{"compound": "monoclinic LiSr₂Fe₂N₃", "space_group": "C2/c, no. 15", "method": "r2SCAN shifted to the HSE06 gap", "calculated absorption onset relative to the band gap [eV]": 0.24, "direct absorption edge (α = 10 μm⁻¹) [eV]": 2.05, "α at 589 nm (direct transitions only) [per μm]": 11, "theoretical maximum power conversion efficiency of a 0.5 μm thick solar cell from direct absorption [%]": 24.4}
{"compound": "Cu6NbVSe8", "space_group": "P-42m", "method": "r2SCAN shifted to the HSE06 gap", "calculated absorption onset relative to the band gap [eV]": 0.48, "direct absorption edge (α = 10 μm⁻¹) [eV]": 2.44, "α at 589 nm (direct transitions only) [per μm]": 0.00, "theoretical maximum power conversion efficiency of a 0.5 μm thick solar cell from direct absorption [%]": 13.0}
{"compound": "Na3Mg2TcO6", "space_group": "C2/m", "method": "r2SCAN shifted to the HSE06 gap", "calculated absorption onset relative to the band gap [eV]": 0.03, "direct absorption edge (α = 10 μm⁻¹) [eV]": 1.67, "theoretical maximum power conversion efficiency of a 0.5 μm thick solar cell from direct absorption [%]": 19.8}
{"compound": "monoclinic LuFe₂O₄", "space_group": "Pm, no. 6", "method": "r2SCAN+U shifted to the HSE06 gap", "calculated absorption onset relative to the band gap [eV]": 0.03, "direct absorption edge (α = 10 μm⁻¹) [eV]": 1.63, "theoretical maximum power conversion efficiency of a 0.5 μm thick solar cell from direct absorption [%]": 29.6}
{"compound": "orthorhombic Rb₃TaTe₂S₂", "space_group": "Fmm2, no. 42", "method": "r2SCAN+rVV10 shifted to the HSE06 gap", "calculated absorption onset relative to the band gap [eV]": 0.02, "direct absorption edge (α = 10 μm⁻¹) [eV]": 2.98, "α at 589 nm (direct transitions only) [per μm]": 0.00, "theoretical maximum power conversion efficiency of a 0.5 μm thick solar cell from direct absorption [%]": 11.5}
{"compound": "orthorhombic Na₃Ba₂SrAs₂P", "space_group": "Amm2, no. 38", "method": "r2SCAN+rVV10 shifted to the HSE06 gap", "calculated absorption onset relative to the band gap [eV]": 0.13, "direct absorption edge (α = 10 μm⁻¹) [eV]": 2.29, "α at 589 nm (direct transitions only) [per μm]": 4.8, "theoretical maximum power conversion efficiency of a 0.5 μm thick solar cell from direct absorption [%]": 25.9}
{"compound": "rhombohedral LiGe₃SbTe₅", "space_group": "R3m, no. 160", "method": "r2SCAN+rVV10 shifted to the HSE06 gap", "calculated absorption onset relative to the band gap [eV]": 0.05, "direct absorption edge (α = 10 μm⁻¹) [eV]": 1.27, "α at 589 nm (direct transitions only) [per μm]": 110, "theoretical maximum power conversion efficiency of a 0.5 μm thick solar cell from direct absorption [%]": 29.9}
{"compound": "tetragonal ordered Sn₀.₈Ge₀.₂Se", "space_group": "I4, no. 79", "method": "r2SCAN+rVV10 shifted to the HSE06 gap", "calculated absorption onset relative to the band gap [eV]": 0.01, "direct absorption edge (α = 10 μm⁻¹) [eV]": 0.60, "α at 589 nm (direct transitions only) [per μm]": 80, "theoretical maximum power conversion efficiency of a 0.5 μm thick solar cell from direct absorption [%]": 15.9}
{"compound": "trigonal RbKRhCl₆", "space_group": "P312, no. 149", "method": "r2SCAN+rVV10 shifted to the HSE06 gap", "calculated absorption onset relative to the band gap [eV]": 0.09, "direct absorption edge (α = 10 μm⁻¹) [eV]": 2.07, "theoretical maximum power conversion efficiency of a 0.5 μm thick solar cell from direct absorption [%]": 23.6}
{"compound": "tetragonal AgInSnTe₄", "space_group": "I4̄, no. 82", "method": "r2SCAN+rVV10 shifted to the HSE06 gap", "calculated absorption onset relative to the band gap [eV]": 0.05, "direct absorption edge (α = 10 μm⁻¹) [eV]": 1.93, "α at 589 nm (direct transitions only) [per μm]": 29, "theoretical maximum power conversion efficiency of a 0.5 μm thick solar cell from direct absorption [%]": 31.1}
{"compound": "orthorhombic Ba₅P₂OS", "space_group": "Cmc2₁, no. 36", "method": "r2SCAN+rVV10 shifted to the HSE06 gap", "calculated absorption onset relative to the band gap [eV]": 0.05, "direct absorption edge (α = 10 μm⁻¹) [eV]": 2.41, "α at 589 nm (direct transitions only) [per μm]": 3.7, "theoretical maximum power conversion efficiency of a 0.5 μm thick solar cell from direct absorption [%]": 30.1}
{"compound": "monoclinic Rb₂Sm₂PaTe₆", "space_group": "C2/m, no. 12", "method": "r2SCAN+rVV10 shifted to the HSE06 gap", "remark": "4f levels left out", "calculated absorption onset relative to the band gap [eV]": 0.24, "direct absorption edge (α = 10 μm⁻¹) [eV]": 3.67, "α at 589 nm (direct transitions only) [per μm]": 0.00, "theoretical maximum power conversion efficiency of a 0.5 μm thick solar cell from direct absorption [%]": 10.7}
{"compound": "rhombohedral K₄Tb₃ErSe₈", "space_group": "R3̄m, no. 166", "method": "r2SCAN+rVV10 shifted to the HSE06 gap", "remark": "4f levels left out", "calculated absorption onset relative to the band gap [eV]": 0.78, "direct absorption edge (α = 10 μm⁻¹) [eV]": 3.57, "α at 589 nm (direct transitions only) [per μm]": 0.00, "theoretical maximum power conversion efficiency of a 0.5 μm thick solar cell from direct absorption [%]": 1.3}
{"compound": "orthorhombic Rb₂CaCdSb₂", "space_group": "Ibam, no. 72", "method": "r2SCAN+rVV10 shifted to the HSE06 gap", "calculated absorption onset relative to the band gap [eV]": 0.24, "direct absorption edge (α = 10 μm⁻¹) [eV]": 2.30, "α at 589 nm (direct transitions only) [per μm]": 2.8, "theoretical maximum power conversion efficiency of a 0.5 μm thick solar cell from direct absorption [%]": 20.3}
{"compound": "monoclinic TlBiP₂S₇", "space_group": "P2₁/c, no. 14", "method": "r2SCAN shifted to the HSE06 gap+SOC", "calculated absorption onset relative to the band gap [eV]": 0.13, "direct absorption edge (α = 10 μm⁻¹) [eV]": 2.75, "α at 589 nm (direct transitions only) [per μm]": 0.00, "theoretical maximum power conversion efficiency of a 0.5 μm thick solar cell from direct absorption [%]": 12.5}
{"compound": "orthorhombic NbI₄", "space_group": "Cmc2₁, no. 36", "method": "r2SCAN+rVV10 shifted to the HSE06 gap", "calculated absorption onset relative to the band gap [eV]": 0.40, "direct absorption edge (α = 10 μm⁻¹) [eV]": 1.78, "α at 589 nm (direct transitions only) [per μm]": 19, "theoretical maximum power conversion efficiency of a 0.5 μm thick solar cell from direct absorption [%]": 22.1}
{"compound": "rhombohedral SrPuBr₄", "space_group": "R3̄m, no. 166", "method": "r2SCAN+rVV10 shifted to the HSE06 gap", "calculated absorption onset relative to the band gap [eV]": 0.04, "direct absorption edge (α = 10 μm⁻¹) [eV]": 1.98, "α at 589 nm (direct transitions only) [per μm]": 15, "theoretical maximum power conversion efficiency of a 0.5 μm thick solar cell from direct absorption [%]": 30.4}
{"compound": "delafossite CuInO₂", "space_group": "R3̄m, no. 166", "method": "r2SCAN shifted to the HSE06 gap", "calculated absorption onset relative to the band gap [eV]": 1.40, "direct absorption edge (α = 10 μm⁻¹) [eV]": 4.79, "α at 589 nm (direct transitions only) [per μm]": 0.00, "theoretical maximum power conversion efficiency of a 0.5 μm thick solar cell from direct absorption [%]": 2.6}
{"compound": "Na2MnIr2S6", "space_group": "C2/m", "method": "r2SCAN shifted to the HSE06 gap", "calculated absorption onset relative to the band gap [eV]": 0.09, "direct absorption edge (α = 10 μm⁻¹) [eV]": 1.14, "α at 589 nm (direct transitions only) [per μm]": 14, "theoretical maximum power conversion efficiency of a 0.5 μm thick solar cell from direct absorption [%]": 28.1}
{"compound": "triclinic AuIrF₆", "space_group": "P1̄, no. 2", "method": "r2SCAN shifted to the HSE06 gap", "calculated absorption onset relative to the band gap [eV]": 0.03, "direct absorption edge (α = 10 μm⁻¹) [eV]": 1.68, "α at 589 nm (direct transitions only) [per μm]": 45, "theoretical maximum power conversion efficiency of a 0.5 μm thick solar cell from direct absorption [%]": 29.3}
{"compound": "monoclinic K₂U₂PuSe₆", "space_group": "C2/m, no. 12", "method": "r2SCAN+rVV10 shifted to the HSE06 gap", "calculated absorption onset relative to the band gap [eV]": 0.08, "direct absorption edge (α = 10 μm⁻¹) [eV]": 0.64, "α at 589 nm (direct transitions only) [per μm]": 6.5, "theoretical maximum power conversion efficiency of a 0.5 μm thick solar cell from direct absorption [%]": 15.2}
{"compound": "monoclinic MgMn₃CrO₈", "space_group": "C2/m, no. 12", "method": "r2SCAN+U shifted to the HSE06 gap", "calculated absorption onset relative to the band gap [eV]": 0.60, "direct absorption edge (α = 10 μm⁻¹) [eV]": 4.23, "α at 589 nm (direct transitions only) [per μm]": 0.00, "theoretical maximum power conversion efficiency of a 0.5 μm thick solar cell from direct absorption [%]": 9.3}
{"compound": "rhombohedral Sn₂TeAt₂", "space_group": "R3̄m, no. 166", "method": "r2SCAN shifted to the HSE06 gap+SOC", "calculated absorption onset relative to the band gap [eV]": 0.31, "direct absorption edge (α = 10 μm⁻¹) [eV]": 1.39, "α at 589 nm (direct transitions only) [per μm]": 60, "theoretical maximum power conversion efficiency of a 0.5 μm thick solar cell from direct absorption [%]": 14.1}
{"compound": "orthorhombic ordered TlSe₀.₅S₀.₅", "space_group": "Fmmm, no. 69", "method": "r2SCAN+rVV10 shifted to the HSE06 gap", "calculated absorption onset relative to the band gap [eV]": 0.93, "direct absorption edge (α = 10 μm⁻¹) [eV]": 2.08, "α at 589 nm (direct transitions only) [per μm]": 11, "theoretical maximum power conversion efficiency of a 0.5 μm thick solar cell from direct absorption [%]": 10.1}
{"compound": "monoclinic Rb₂RuCl₄F₂", "space_group": "C2/m, no. 12", "method": "r2SCAN+rVV10 shifted to the HSE06 gap", "calculated absorption onset relative to the band gap [eV]": 1.16, "direct absorption edge (α = 10 μm⁻¹) [eV]": 3.53, "α at 589 nm (direct transitions only) [per μm]": 0.00, "theoretical maximum power conversion efficiency of a 0.5 μm thick solar cell from direct absorption [%]": 4.5}
{"compound": "monoclinic SrMn₃O₆", "space_group": "Cc, no. 9", "method": "r2SCAN+U shifted to the HSE06 gap", "calculated absorption onset relative to the band gap [eV]": 0.07, "direct absorption edge (α = 10 μm⁻¹) [eV]": 2.41, "α at 589 nm (direct transitions only) [per μm]": 0.00, "theoretical maximum power conversion efficiency of a 0.5 μm thick solar cell from direct absorption [%]": 15.4}
{"compound": "rhombohedral Cu₄Sn₇S₁₆", "space_group": "R3m, no. 160", "method": "r2SCAN shifted to the HSE06 gap", "calculated absorption onset relative to the band gap [eV]": 0.18, "direct absorption edge (α = 10 μm⁻¹) [eV]": 0.99, "α at 589 nm (direct transitions only) [per μm]": 11, "theoretical maximum power conversion efficiency of a 0.5 μm thick solar cell from direct absorption [%]": 21.6}
{"compound": "SnS", "space_group": "R3m", "method": "r2SCAN+rVV10 shifted to the HSE06 gap", "calculated absorption onset relative to the band gap [eV]": 0.01, "direct absorption edge (α = 10 μm⁻¹) [eV]": 0.75, "α at 589 nm (direct transitions only) [per μm]": 46, "theoretical maximum power conversion efficiency of a 0.5 μm thick solar cell from direct absorption [%]": 3.7}
{"compound": "tetragonal RaMn₂As₂", "space_group": "I4/mmm, no. 139", "method": "r2SCAN+rVV10 shifted to the HSE06 gap", "calculated absorption onset relative to the band gap [eV]": 0.27, "direct absorption edge (α = 10 μm⁻¹) [eV]": 2.02, "α at 589 nm (direct transitions only) [per μm]": 16, "theoretical maximum power conversion efficiency of a 0.5 μm thick solar cell from direct absorption [%]": 24.9}
{"compound": "KCrTeO6", "space_group": "P312", "method": "r2SCAN shifted to the HSE06 gap", "calculated absorption onset relative to the band gap [eV]": 0.06, "direct absorption edge (α = 10 μm⁻¹) [eV]": 2.73, "α at 589 nm (direct transitions only) [per μm]": 0.00, "theoretical maximum power conversion efficiency of a 0.5 μm thick solar cell from direct absorption [%]": 6.8}
{"compound": "stannite Cu2CdSiTe4", "space_group": "I-42m", "method": "r2SCAN+rVV10 shifted to the HSE06 gap", "calculated absorption onset relative to the band gap [eV]": 0.07, "direct absorption edge (α = 10 μm⁻¹) [eV]": 2.11, "α at 589 nm (direct transitions only) [per μm]": 10, "theoretical maximum power conversion efficiency of a 0.5 μm thick solar cell from direct absorption [%]": 30.6}
{"compound": "triclinic Cu₆OF₁₁", "space_group": "P1, no. 1", "method": "r2SCAN shifted to the HSE06 gap", "calculated absorption onset relative to the band gap [eV]": 0.05, "direct absorption edge (α = 10 μm⁻¹) [eV]": 2.26, "α at 589 nm (direct transitions only) [per μm]": 1.6, "theoretical maximum power conversion efficiency of a 0.5 μm thick solar cell from direct absorption [%]": 19.9}